Simulation summary

r2SCAN run on La3Ni6Si2 (Im-3m), (110) surface finished: E_ads(O) from r2SCAN = -3.23 eV, E_ads(C) from r2SCAN = 1.26 eV, r2SCAN-calculated ΔΔE_ads(C − O) = 4.49 eV